r2SCAN meta-GGA predicts that La₂PtGa [P2₁/m] has a heat of formation of -0.9 eV/atom.